NiAs-type BiPt was studied in r²SCAN, where its net magnetic moment equals 0.00 μB per formula unit.